First-principles data

Within DD-RSH-CAM, MnCs2F2Cl4 (I4/mmm) (remark: other calculations of this phase find no net moment) is found to have a total magnetic moment of 3.00 μB/formula unit.
Hf5Re12Os12 (I-43m) was studied in r2SCAN meta-GGA, where its total magnetic moment equals 0.00 μB per formula unit.
Within r²SCAN+U, CoCl3 (R-3) is found to have a magnetic moment of 0.00 μB/formula unit.
CoFeCl3I (P1) was studied in GGA-PBEsol (remark: another spin order may be lower), where its magnetic moment equals 7.00 μB/formula unit.